DFT results

Compound; Space group; Method; Imaginary dielectric function ε_2 (interband only) at 0.5 eV; Imaginary dielectric function ε_2 (interband only) at 0.75 eV; Imaginary dielectric function ε_2 (interband only) at 1 eV; Imaginary dielectric function ε_2 (interband only) at 1.25 eV; Imaginary dielectric function ε_2 (interband only) at 1.5 eV; Imaginary dielectric function ε_2 (interband only) at 2 eV
LaRu2Ga3; Cmcm; r²SCAN; 73; 60; 39; 27; 23; 14